{"formula": "Mg4SiTe2", "sg": "P3m1, No. 156", "xc": "r²SCAN+rVV10", "crystallographic density D_x [g/cm^3]": 3.18, "decomposition energy ΔE_d (compound minus competing phases) [meV per atom]": 60, "atomization energy per atom [eV per atom]": 3.05}
{"formula": "RhAu3Sn4", "sg": "P2/m", "xc": "r²SCAN+rVV10", "calculated band-gap energy [eV]": 0.00}